Calculated properties

When orthorhombic BiO4Ta (Pnc2, no. 30) is calculated with r2SCAN meta-GGA, the hole mass (along a) is 1.1 m_e, the hole mass (along b) is 2.6 m_e and the hole mass (along c) is 3.2 m_e.

We ran vdW-DF2 on monoclinic ordered Hf0.75Zr0.25S2 (C2/m, no. 12) (remark: doubtful: it includes the strain energy of another functional's geometry) and found that its energy relative to the R-3m order is 0.072 meV/atom.

When tetragonal Pt9SnZr2 (P4/mmm, no. 123) is calculated with r2SCAN meta-GGA, the mean Bader charge (Zr) is 1.97 e, the mean Bader charge (Pt) is -0.57 e and the mean Bader charge (Sn) is 1.18 e.

When tetragonal Pt3SiY (I4mm, no. 107) is calculated with r2SCAN meta-GGA, the resistivity times mean free path along worst axis is 17.2 ×10⁻¹⁶ Ω m².

When CrFe4Co (P4/mmm) is calculated with r2SCAN meta-GGA (remark: metallic, and in good metals electrons carry most of the heat), the bulk over shear modulus is 1.86, the longitudinal sound speed is 6.12 km/s, the transverse sound speed is 3.43 km/s, the mean sound speed is 3.81 km/s, the Debye temperature is 501 K and the minimum lattice thermal conductivity is 1.4 W/(m K).

When cubic CCr3Nb3 (Fd-3m, no. 227) is calculated with r2SCAN meta-GGA, the highest mode slope is 3.9 cm-1/GPa, the highest mode Gruneisen parameter is 1.43, the least Gruneisen parameter of modes from 50 cm-1 is 0.94 and the bulk modulus is 250 GPa.

When rhombohedral Ba2CoGa6Rh (R-3m, no. 166) is calculated with r2SCAN meta-GGA, the plasma frequency is 1.98 eV, the rms Fermi velocity is 2.58 ×10⁵ m/s, the resistivity times mean free path is 34.9 ×10⁻¹⁶ Ω m², the lowest plasma frequency is 1.93 eV, the highest plasma frequency is 2.06 eV and the resistivity times mean free path along best axis is 31.2 ×10⁻¹⁶ Ω m².

We ran HSE06 hybrid DFT on substitutional Be on the B site in orthorhombic BCaGaO4 (Ccc2, no. 37) and found that its transition level above valence band (+2/+1) is 0.84 eV, its transition level below conduction band (+2/+1) is 5.02 eV, its transition level above valence band (+1/-1) is 1.64 eV and its transition level below conduction band (+1/-1) is 4.21 eV.

We ran HSE06 hybrid DFT on triclinic Ag4Se2Te (P1, no. 1) and found that its calculated band gap is 0.86 eV.

We ran DD-RSH-CAM on a H vacancy in B1 HLi and found that its transition level above valence band (+1/0) is 3.42 eV, its transition level below conduction band (+1/0) is 1.67 eV, its transition level above valence band (0/-1) is 4.59 eV and its transition level below conduction band (0/-1) is 0.50 eV.

When rutile HfO2 (P4_2/mnm, no. 136) (under biaxial strain of +2% in the (001) plane) is calculated with HSE06+BSE, the binding energy of the lowest direct exciton is 0.425 eV and the refractive index at 589 nm with excitons is 2.153. When unstrained HfO2 (phase not stated) is measured, the refractive index is 1.95 (infrared).

When Y4ScRu5 (P4/mmm) is calculated with r2SCAN meta-GGA, the wavelength (dip in reflectance) is 430 nm and the reflectance (dip in reflectance) is 35 %.

We ran r²SCAN+rVV10 on monoclinic LiSb2Se6Tl3 (C2/m, no. 12) and found that its field gradient Vzz (Li) is -0.03 ×10²¹ V/m², its field gradient Vzz (Sb) is 0.37 ×10²¹ V/m², its field gradient's asymmetry (Sb) is 1, its quadrupole coupling size (Sb) is 4.82 MHz and its highest NQR line (Sb) is 1.28 MHz.

We ran r²SCAN+D3(BJ) on monoclinic Hf2SeTe5Zr (Cm, no. 8) and found that its density is 7.148 g/cm³, its mean distance to the nearest neighbour is 2.809 Å, its lattice constant a is 15.04 Å, its lattice constant b is 3.938 Å, its lattice constant c is 9.583 Å and its β of the conventional cell is 107.5 °.

We ran r²SCAN+rVV10 on triclinic C20H22N2O10 (P-1, no. 2) and found that its electron density of states mass is 3.3 m_e, its effective density of conduction states at 300 K is 1.5e+20 per cm³, its distance to the next conduction band is 1.61 eV, its hole mass is 33 m_e, its hole density of states mass is 20 m_e and its effective density of valence states at 300 K is 2.3e+21 per cm³.

We ran r2SCAN meta-GGA on orthorhombic Au2S2Y7 (Imm2, no. 44) and found that its elastic constant (C11) is 115 GPa, its elastic constant (C12) is 59.9 GPa, its elastic constant (C13) is 46.3 GPa, its elastic constant (C22) is 111 GPa, its elastic constant (C23) is 37.0 GPa and its elastic constant (C33) is 97.9 GPa.